With PBEsol+DMFT, we obtain for Ti2Cu3 (space group P4/nmm) a Sommerfeld coefficient γ of 12.440 mJ/(mol K²). With DFT-r2SCAN, we obtain for the Sc-Zr-Ru compound ScZr₂Ru (space group No. 71) an energy above the convex hull of 19 meV atom⁻¹, a cohesive energy of the solid of 5.79 eV/atom, a D(E_F) of 0.62 per eV per atom, an unrenormalized Sommerfeld coefficient γ_0 of 5.80 mJ/(mol K²) and a density ρ of 6.70 g cm⁻³. Calculations on TiRuAl2 (space group P-6m2) with PBEsol+DMFT yield a Sommerfeld coefficient γ of 5.920 mJ/(mol K²). With PBEsol+DMFT, we obtain for AgTaNbMo3 (space group Cmm2) a Sommerfeld coefficient γ of 13.926 mJ/(mol K²). Calculations on Pt7Pd2 (space group P-62m) with PBEsol+DMFT yield a Sommerfeld coefficient γ of 41.823 mJ/(mol K²). With DFT-r2SCAN, we obtain for TiNiSi-type MnNiSi a heat capacity at constant pressure (T = 300 K) of 67.5 J/(mol K), a specific heat (300 K) of 0.475 kJ/(kg K) and an electronic specific heat C_el of 0.6 J/(mol K). Calculations on the Hf-Nb-Pt compound Hf₃Nb₃Pt₂ (space group No. 25) with PBEsol+DMFT yield a Sommerfeld coefficient γ of 13.368 mJ/(mol K²). Calculations on YLuTi₂O₆ (yttrium lutetium titanium oxide) (space group No. 164) with PBEsol+DMFT yield a Sommerfeld coefficient γ of 39.81 mJ/(mol K²). With DFT-r2SCAN, we obtain for the Zr-Pt-Cu compound Zr₄PtCu (space group No. 123) an energy above the convex hull of 40 meV atom⁻¹, a cohesive energy of the solid of 5.83 eV/atom, a D(E_F) of 0.60 per eV per atom, an unrenormalized Sommerfeld coefficient γ_0 of 8.52 mJ/(mol K²), a density ρ of 8.74 g cm⁻³ and a ΔH_f (incl. SOC) of -0.432 eV/atom. Calculations on ordered Hf₀.₅Ti₀.₅NbO₄ (space group No. 10) with PBEsol+DMFT yield a Sommerfeld coefficient γ of 26.322 mJ/(mol K²). With DFT-r2SCAN, we obtain for Ba3Mg2PuO9 (space group P-3m1) an energy above the convex hull of 49 meV atom⁻¹, a cohesive energy of the solid of 5.35 eV/atom, a D(E_F) of 0.15 per eV per atom, an unrenormalized Sommerfeld coefficient γ_0 of 5.2 mJ/(mol K²), a density ρ of 6.61 g cm⁻³ and a ΔH_f (incl. SOC) of -2.836 eV/atom. With DFT-r2SCAN, we obtain for the Ca-Ag-Zn compound Ca₅Ag₄Zn (space group No. 123) an energy above the convex hull of 35 meV atom⁻¹, a cohesive energy of the solid of 2.60 eV/atom, a D(E_F) of 0.81 per eV per atom, an unrenormalized Sommerfeld coefficient γ_0 of 19.1 mJ/(mol K²) and a density ρ of 4.65 g cm⁻³. Calculations on eta6-Cu5Sn4 (space group C2) with DFT-r2SCAN yield an energy above the convex hull of 27 meV atom⁻¹, a cohesive energy of the solid of 3.59 eV/atom, a D(E_F) of 0.32 per eV per atom, an unrenormalized Sommerfeld coefficient γ_0 of 6.75 mJ/(mol K²), a density ρ of 8.37 g cm⁻³ and a ΔH_f (incl. SOC) of 0.030 eV/atom. With PBEsol+DMFT, we obtain for an atomically thin sheet of CoTeI (space group No. 59) (1 monolayer) a Sommerfeld coefficient γ of 3.411 mJ/(mol K²). With DFT-r2SCAN, we obtain for the Ta-Mo-Pd compound Ta₃Mo₂Pd (space group No. 123) an energy above the convex hull of 57 meV atom⁻¹, a cohesive energy of the solid of 6.74 eV/atom, a D(E_F) of 0.71 per eV per atom, an unrenormalized Sommerfeld coefficient γ_0 of 10.08 mJ/(mol K²), a density ρ of 13.97 g cm⁻³ and a ΔH_f (incl. SOC) of -0.205 eV/atom. With PBEsol+DMFT, we obtain for the Sc-Ru-Al compound Sc₃Ru₂Al (space group No. 123) a Sommerfeld coefficient γ of 7.974 mJ/(mol K²).